Calculated properties

[HSE06] hexagonal ordered W₀.₇₅Mo₀.₂₅Te₂ in #194: formation energy = -0.2 eV/atom
[r2SCAN] YTeSe2O in P4/nmm: formation energy = -1.7 eV/atom